NiZnF6 (space group R-3, rhombohedral) | r2SCAN | magnetic moment per atom 0.00 μB/atom
RhNi2Co2 (space group C2/m, monoclinic) | r2SCAN | magnetic moment per atom 1.25 μB/atom
RuCs2Cl6 (space group Fm-3m, cubic) | HSE12s | magnetic moment per atom 0.22 μB/atom
VNp2Na2S6 (space group C2/m, monoclinic) | r2SCAN | magnetic moment per atom 0.82 μB/atom
Zn2Ni2CoP2S2 (space group R-3m, rhombohedral) | r2SCAN+rVV10 (remark: the magnetic order is undecided) | magnetic moment per atom 0.00 μB/atom
Zn2Te3O8 (space group C2/c) | HSE06+D3 | magnetic moment per atom 0.00 μB/atom
CuMnWO6 (space group P42nm) | r2SCAN+U | magnetic moment per atom 0.22 μB/atom
Al2GeO5 (space group Pnnm) | HSE06 | magnetic moment per atom 0.00 μB/atom